monoclinic CGeSi [C2/m]; PET-OMat-S (machine-learned potential); unit cell volume (Z = 4) 175.3 Å³
orthorhombic LiPrIn$_2$ [Cmcm]; r2SCAN+rVV10; unit cell volume (Z = 4) 393.1 Å³
ZnTe [Pmmn]; PET-OMAD-S (machine-learned potential); unit cell volume (Z = 6) 368.7 Å³
monoclinic Al$_4$N$_3$As [Cm]; r2SCAN meta-GGA; unit cell volume 208.2 Å³; number of atoms in the cell 16